DFT (r2SCAN) gives CaYNi2Si4 (Amm2) a N(E_F) of 0.33 per eV per atom.
DFT (r2SCAN) predicts that Ce2Re2Si2C (C2/m) has a N(E_F) of 0.73 per eV per atom.